Computed values

Within r2SCAN, Ba2 Pb1 S3 (P-3m1) (P-3m1 configuration, 17% heteroatomic pairs) is found to have an energy relative to the P-3m1 order with 33% unlike pairs of 0.502 meV/atom.